Crystal  Space group  System  Method  Remark  Defect formation energy at mid-gap [eV]
C2H4K2N2O5  P2_1/c  vacant H site (VH), 4e site (0.41, 0.15, 1.01), in equilibrium with the decomposition products of the host  r2SCAN+rVV10 with HSE06 band edges  -  1.66
CaZrV2O8  I-4m2  vacant Ca site (Va_{Ca}), at the allowed chemical potentials that minimize its formation energy  r2SCAN with HSE06 band edges  further charges may be stable  3.29
beta-Ga2O3  -  substitutional Sb impurity at the Ga site (SbGa), Wyckoff position 4i (0.34, 0, 0.19), at the chemical potential limit that most favours the defect  r2SCAN with HSE06 band edges  -  -0.63
BaV2O6  C222  vacant Ba site (Va_{Ba}), under growth conditions most conducive to the defect, on the 2a site at (0, 0, 0)  r2SCAN with HSE06 band edges  further charges may be stable  1.98
Ca2ZrO4  Pbam  O vacancy, site 4g at 0.23 0.04 0, in the growth that favours it most  r2SCAN with HSE06 band edges  further charges may be stable  -0.56
ScInSe2  R3m  Mg on Sc's site, in the growth that favours it most  r2SCAN+rVV10 with HSE06 band edges  -  0.06
Y5ScN6  C2/m  vacant Sc site (VSc), at the allowed chemical potentials that minimize its formation energy  r2SCAN with HSE06 band edges  -  5.44
Mg2CdS3  Fdd2  Li on Mg's site, site 8a at 0 0 0.5, in the growth that favours it most  r2SCAN with HSE06 band edges  -  0.35
YAuS2  R-3m  Y on the Au site (YAu), at the allowed chemical potentials that minimize its formation energy  r2SCAN+rVV10 with HSE06 band edges  further charges may be stable  2.67
CdZn3S4  P-43m  S on Zn's site, in the growth that favours it most  r2SCAN with HSE06 band edges  -  2.02
BaMg5As4  P-3m1  Nd on Ba's site, in the growth that favours it most  r2SCAN with HSE06 band edges  -  -0.14
MgCdTe2  Pmn21  Mg on Cd's site, in the growth that favours it most  r2SCAN+rVV10 with HSE06 band edges  -  -0.01
KH  Fm-3m  Nd on K's site, in equilibrium with the phases into which the crystal would decompose  r2SCAN with HSE06 band edges  -  0.74
BiIn3Te6  P21/m  Fe on In's site, site 2e at 0.21 0.25 0.94, in the growth that favours it most  r2SCAN+rVV10 with HSE06 band edges  -  0.36
ordered MgSn0.5Ge0.5P2  I-4  substitutional Al impurity at the Sn site (AlSn), at the allowed chemical potentials that minimize its formation energy  r2SCAN with HSE06 band edges  further charges may be stable  0.42
SiC  P3m1  B on C's site, site 1b at 1/3 2/3 0.35, in the growth that favours it most  r2SCAN with HSE06 band edges  further charges may be stable  1.60